PET-MAD-S 1.6 (machine-learned potential) predicts that tetragonal La2BiTe (#141) has a conventional cell volume (16 atoms) of 567.2 Å³ and a volume per atom of 35.45 Å³.

r2SCAN meta-GGA predicts that tetragonal Li2Gd3Mg13Ru2 (#123) has a cell volume of 443.0 Å³ and a number of formula units Z of 1.

r2SCAN meta-GGA predicts that monoclinic Ca4Ni2RuC5 (#12) has a cell volume of 385.2 Å³ and a number of atoms in the cell of 24.

GGA-PBEsol gives SnSi2O6 (Ima2) a cell volume of 543.5 Å³ and a number of atoms in the cell of 36.

PET-MAD-S 1.6 (machine-learned potential) predicts that orthorhombic Ta2MoCN2 (#38) has a volume of the unit cell of 137.0 Å³, a number of atoms in the cell of 12 and a volume per atom of 11.41 Å³.

r2SCAN meta-GGA predicts that tetragonal GeMo2SiSb2 (#115) has a unit cell volume of 107.3 Å³ and a number of formula units Z of 1.

r2SCAN meta-GGA gives cubic CuGaAl (#216) a unit-cell volume (Z = 4) of 186.7 Å³.

MACE-MPA-0+D3(BJ) (machine-learned potential) predicts that Ca3Al2O6 (I4/mmm) has a cell volume (Z = 2) of 254.8 Å³ and a volume per atom of 11.58 Å³.

r2SCAN meta-GGA gives tetragonal LaMgRhSi2 (#119) a volume of the unit cell of 188.5 Å³ and a number of atoms in the cell of 10.

r2SCAN meta-GGA gives theta-Al2O3 (C2/m) a unit cell volume of 187.0 Å³ and a number of formula units Z of 4.

HISS predicts that orthorhombic MnPSe (#31) has a unit-cell volume of 85.01 Å³ and a number of formula units Z of 2.

GGA-PBEsol gives Pb2SeTe (C2/m) a unit cell volume of 493.0 Å³ and a number of formula units Z of 4.

BEEF-vdW gives orthorhombic BaZrAu2Ga2 (#38) a conventional cell volume of 285.7 Å³ and a number of formula units Z of 2.

GGA-PBEsol gives rhombohedral Pb2SSe (#166) a cell volume (hexagonal axes) of 323.1 Å³ and a number of formula units Z of 3.

r2SCAN meta-GGA predicts that rhombohedral Mg2Cu3Zn (#166) has a cell volume V (hexagonal axes) of 259.7 Å³, a number of atoms in the cell of 18 and a volume per atom of 14.43 Å³.

r2SCAN meta-GGA gives BiP7 (P213) a cell volume of 934.7 Å³ and a number of formula units Z of 4.

mBEEF gives orthorhombic LaAl2SnSi (#63) a volume of the conventional unit cell (20 atoms) of 437.8 Å³ and a volume per atom of 21.89 Å³.

r2SCAN meta-GGA predicts that Fe(IO3)3 (P63) has a conventional cell volume of 391.3 Å³ and a number of atoms in the cell of 26.

DFT-LDA gives HfZr3S8 (C222) a volume of the unit cell (24 atoms) of 532.8 Å³.

HSE12s gives Al4CN2O (I-42m) a unit cell volume (Z = 2) of 170.2 Å³.

GGA-PBEsol predicts that monoclinic Ta2Nb2TiN5 (#12) has a unit-cell volume (20 atoms) of 205.8 Å³.

SevenNet-l3i5 (machine-learned potential) predicts that hexagonal SiGe (#194) has a conventional cell volume of 72.90 Å³, a number of formula units Z of 2 and a volume per atom of 18.22 Å³.

PET-OMAD-S (machine-learned potential) predicts that tetragonal K4InBr4Cl (#87) has a unit-cell volume of 681.4 Å³ and a number of formula units Z of 2.

GGA-PBEsol predicts that monoclinic Bi4AsO4I (#12) has a cell volume V (Z = 2) of 390.3 Å³.